hexagonal lanthanum oxide, pair made of substitutional Hf on the La site and substitutional Ge on the La site; HSE06 (remark: shallow levels aren't counted); max. stable charge state 2 e